Simulation summary

Mn2OSe (Fdd2, no. 43) / r2SCAN / electron effective mass m*: 0.36 m₀
BBaS4Sc (P21/m, no. 11) / r2SCAN / electron effective mass m*: 1.20 m₀
HHoO5S (P21/c, no. 14) / r2SCAN / electron effective mass m*: 1.70 m₀
Br4Cl2K2Os (C2/m, no. 12) / r2SCAN+rVV10 / electron effective mass m*: 8.50 m₀
CsRb2LiBr4 (Cmcm) / r2SCAN+rVV10 / electron effective mass m*: 0.40 m₀
BaGe3O10Sc2 (P21/m, no. 11) / r2SCAN / electron effective mass m*: 0.58 m₀
indium sulphide (In2S3) (Cm, no. 8), nanosheet, 2 layers thick / r2SCAN+D3(BJ) (remark: doubtful) / electron effective mass m*: 0.43 m₀
Cd3K2Te4 (Pnma, no. 62) / r2SCAN+rVV10 / electron effective mass m*: 0.20 m₀
NaMn5Cl12 (C2/m) / r2SCAN+U+rVV10 / electron effective mass m*: 5.50 m₀
C8H6BrNS2 (P21, no. 4) / r2SCAN+rVV10 / electron effective mass m*: 7.40 m₀
AlP3N3HBr4Cl6 (P-1) / r2SCAN+rVV10 / electron effective mass m*: 27.00 m₀
BaGaLiSb2 (I-4m2, no. 119) / r2SCAN+rVV10 / electron effective mass m*: 0.07 m₀